DFT results

At the r²SCAN level, Zr2ZnAl [No. 38] shows a conventional cell volume (8 atoms) of 154.5 Å³ and a volume per atom of 19.32 Å³. According to r²SCAN+U, CdMnTeO6 [P312] has a conventional cell volume of 107.3 Å³ and a number of formula units Z of 1. According to HSE06, La3In2Ga [No. 164] has a conventional cell volume (6 atoms) of 177.6 Å³ and a volume per atom of 29.60 Å³. According to r²SCAN+rVV10, NH4VHCl2 [Cmcm] has a conventional cell volume of 423.4 Å³ and a number of formula units Z of 4.